Simulation summary

Zr2PtRu3Si4 in P-4m2 by DFT-PBEsol → unit cell volume (Z = 1) 154.6 Å³
spinel tin(IV) nitride by PET-MAD-S 1.6 (machine-learned potential) → unit cell volume (56 atoms) 738.0 Å³, volume per atom 13.18 Å³
manganese iron oxide MnFeO₃ in Cc by r²SCANh → unit cell volume (Z = 4) 200.6 Å³, volume per atom 10.03 Å³
Pd₈Ge₃Si in P6̄m2 by DFT-r2SCAN → unit cell volume 177.9 Å³, number of formula units Z 1